Simulation summary

When SrNiCuZn (R3m) is calculated with DFT-PBEsol, the unit cell volume (hexagonal axes, 12 atoms) is 232.5 Å³. We ran MACE-MPA-0 (machine-learned potential) on sodium mercury gallium telluride (NaHg<sub>2</sub>GaTe<sub>4</sub>) (No. 121) and found that its volume of the unit cell (Z = 2) is 584.4 Å³. When gallium aluminum arsenide (GaAl<sub>4</sub>As<sub>5</sub>) (No. 119) is calculated with hybrid DFT (HSE06), the unit cell volume is 458.8 Å³, the number of formula units Z is 2 and the volume per atom is 22.94 Å³. We ran r2SCAN+U on iron titanium tantalum oxide (FeTiTaO<sub>6</sub>) (No. 12) and found that its conventional cell volume (36 atoms) is 436.0 Å³.